DFT results

Crystal	Space group	Functional	Formation enthalpy [eV atom⁻¹]
Ta2MoN3	P-6m2	GGA-PBEsol	-1.05